According to r2SCAN, Mg3BeTe4 (Pmn21) has a unit cell volume of 491.5 Å³, a number of atoms in the cell of 16 and a volume per atom of 30.72 Å³.

At the r2SCAN level, CuPN2 (I-42d, tetragonal) shows a unit cell volume (16 atoms) of 153.1 Å³.